Q: What does r2SCAN give for CaEu(OH)2I2 [Cm]?
A: The μ_Eu is 6.73 Bohr magnetons.

Task: estimate the r2SCAN result for cubic Zr3AgO [No. 221].
Answer: μ_Zr 0.05 Bohr magnetons

Q: What does r2SCAN+rVV10 give for rhombohedral Ta2VSe4S2 [No. 160]?
A: The μ_V is 1.12 Bohr magnetons.

Task: estimate the r2SCAN+rVV10 result for Ba2CeInSe5 [Cmc21].
Answer: μ_Ce 1.00 Bohr magnetons

Task: estimate the r2SCAN result for MgMnCu4Ga2 [P4/mmm].
Answer: μ_Mn 3.85 Bohr magnetons and μ_Cu 0.03 Bohr magnetons

Q: What does r2SCAN+rVV10 give for orthorhombic Ba2MnGaSe5 [No. 36]?
A: The μ_Mn is 3.91 Bohr magnetons.

Task: estimate the r2SCAN+U result for Fr3UCl6 [P21/c].
Answer: μ_U 2.72 Bohr magnetons

Task: estimate the r2SCAN result for Na3Zn2PdO6 [C2/m].
Answer: μ_Zn 0.06 Bohr magnetons and μ_Pd 0.14 Bohr magnetons

Q: What does r2SCAN give for tetragonal FeNi4Cu3 [No. 139]?
A: The μ_Fe is 3.14 Bohr magnetons and the μ_Ni is 0.54 Bohr magnetons.

Task: estimate the r2SCAN result for Hf2CuAl3 [R-3m].
Answer: μ_Hf 0.18 Bohr magnetons

Q: What does r2SCAN give for rhombohedral Ti2Co4GaGe [No. 166]?
A: The μ_Ti is -0.27 Bohr magnetons.

Q: What does r2SCAN give for tetragonal Ti2CoRh [No. 123]?
A: The μ_Co is 1.59 Bohr magnetons and the μ_Rh is 0.20 Bohr magnetons.

Q: What does r2SCAN give for Zr3FeRh2 [P4/mmm]?
A: The μ_Fe is 1.91 Bohr magnetons and the μ_Rh is 0.10 Bohr magnetons.

Task: estimate the r2SCAN result for Li3Ce2MnS6 [C2/m].
Answer: μ_Ce 0.60 Bohr magnetons and μ_Mn 4.40 Bohr magnetons

Task: estimate the r2SCAN result for tetragonal Fe6RhPt [No. 123].
Answer: μ_Rh 1.01 Bohr magnetons and μ_Pt 0.55 Bohr magnetons

Q: What does r2SCAN+U give for Ni3O4 [Fd-3m]?
A: The μ_O is 0.20 Bohr magnetons.